First-principles data

Task: estimate the SevenNet-l3i5 (machine-learned potential) result for Ba$_{2}$MgCaSe$_{4}$ (P2/m, monoclinic).
Answer: unit cell volume (8 atoms) 239.3 Å³